At the HSE06+D3 level, BrClGa₂Te₂ (Cm) shows a mean distance between the Ga site and its first-shell neighbors of 2.228 Å.